[r2SCAN shifted to the HSE06 gap with spin–orbit coupling] Rb₄PoSe [P4/mmm, no. 123]: refractive index at 589 nm (across c) = 2.11, refractive index at 589 nm (along c) = 2.23
[r²SCAN] CsAg₂HfF₈ [C2/m, no. 12]: other spins edge below the valence band top = 0.31 eV, other spins edge above the conduction band bottom = 3.27 eV
[Stillinger-Weber (force field)] Cd₅ZnSSe₅ [R3, no. 146], +0.5% (0001) biaxial strain: lowest optical phonon at the zone centre (negative if imaginary) = 77.96 cm⁻¹
[r²SCAN] Ni₃CuC [Pm3̄m, no. 221]: colour CIELAB (L*) = 80, colour CIELAB (a*) = -10, colour CIELAB (b*) = 14, colour CIELAB (C*) = 17